r2SCAN + spin-orbit coupling run on chalcopyrite MgP2Sn, p-type carriers finished: highest power factor over relaxation time (300 K) = 17 ×10¹⁰ W/(m K² s), highest power factor over relaxation time (600 K) = 47 ×10¹⁰ W/(m K² s), highest power factor over relaxation time (900 K) = 74 ×10¹⁰ W/(m K² s)
HSE06 + spin-orbit coupling run on BaGa2O4 in Cc, electrons finished: highest power factor over relaxation time (300 K) = 2.6 ×10¹⁰ W/(m K² s), highest power factor over relaxation time (600 K) = 7.2 ×10¹⁰ W/(m K² s), highest power factor over relaxation time (900 K) = 13 ×10¹⁰ W/(m K² s)
HSE06 + spin-orbit coupling run on Ag2CuO4P in No. 1, conduction electrons finished: highest power factor over relaxation time (300 K) = 4.2 ×10¹⁰ W/(m K² s), highest power factor over relaxation time (600 K) = 11 ×10¹⁰ W/(m K² s), highest power factor over relaxation time (900 K) = 20 ×10¹⁰ W/(m K² s)
HSE06 + spin-orbit coupling run on Ba2Ge5O18Si3 in No. 174, conduction electrons finished: highest power factor over relaxation time (300 K) = 2.8 ×10¹⁰ W/(m K² s), highest power factor over relaxation time (600 K) = 7.6 ×10¹⁰ W/(m K² s), highest power factor over relaxation time (900 K) = 13 ×10¹⁰ W/(m K² s)
r2SCAN + spin-orbit coupling run on AlN2Sc in No. 26, p-type carriers finished: highest power factor over relaxation time (with a coefficient of at least 100 microvolt per K, 300 K) = 7.3 ×10¹⁰ W/(m K² s)
r2SCAN + spin-orbit coupling run on B2Ga2O7Sr in No. 155, conduction electrons finished: highest power factor over relaxation time (300 K) = 3.1 ×10¹⁰ W/(m K² s), highest power factor over relaxation time (600 K) = 8.6 ×10¹⁰ W/(m K² s), highest power factor over relaxation time (900 K) = 15 ×10¹⁰ W/(m K² s)
r2SCAN + spin-orbit coupling run on MgCd7O8 in P3m1, holes (remark: The undoped crystal's own electrons and holes change the coefficient by 10 μV/K or more up to 10¹⁹ per cm³ at 600 K and up to 10²⁰ at 900 K, and the second set's often at heavier doping and lower temperature too. Those values, of which some even have their sign reversed, hang on the gap, and on giving electrons and holes the same relaxation time. r2SCAN usually makes a gap too narrow. HSE06 gives these bands a gap of 1.45 eV) finished: highest power factor over relaxation time (300 K) = 12 ×10¹⁰ W/(m K² s), highest power factor over relaxation time (600 K) = 28 ×10¹⁰ W/(m K² s), highest power factor over relaxation time (900 K) = 38 ×10¹⁰ W/(m K² s)
r2SCAN + spin-orbit coupling run on CaGeF6 in Fm-3m, electrons finished: highest power factor over relaxation time (300 K) = 3.4 ×10¹⁰ W/(m K² s), highest power factor over relaxation time (600 K) = 9.2 ×10¹⁰ W/(m K² s), highest power factor over relaxation time (900 K) = 16 ×10¹⁰ W/(m K² s)
HSE06 + spin-orbit coupling run on LuO3Sc in No. 194, conduction electrons finished: highest power factor over relaxation time (300 K) = 19 ×10¹⁰ W/(m K² s), highest power factor over relaxation time (600 K) = 39 ×10¹⁰ W/(m K² s), highest power factor over relaxation time (900 K) = 57 ×10¹⁰ W/(m K² s)
r2SCAN + spin-orbit coupling run on double perovskite Ca2O6SbSc, p-type carriers finished: highest power factor over relaxation time (300 K) = 19 ×10¹⁰ W/(m K² s), highest power factor over relaxation time (600 K) = 23 ×10¹⁰ W/(m K² s), highest power factor over relaxation time (900 K) = 25 ×10¹⁰ W/(m K² s)
r2SCAN + spin-orbit coupling run on S4SnSr2 in No. 40, conduction electrons finished: highest power factor over relaxation time (300 K) = 2.5 ×10¹⁰ W/(m K² s), highest power factor over relaxation time (600 K) = 5.2 ×10¹⁰ W/(m K² s), highest power factor over relaxation time (900 K) = 6.7 ×10¹⁰ W/(m K² s)
HSE06 + spin-orbit coupling run on KPt2Se3 in No. 166, conduction electrons finished: highest power factor over relaxation time (300 K) = 8.1 ×10¹⁰ W/(m K² s), highest power factor over relaxation time (600 K) = 22 ×10¹⁰ W/(m K² s), highest power factor over relaxation time (900 K) = 37 ×10¹⁰ W/(m K² s)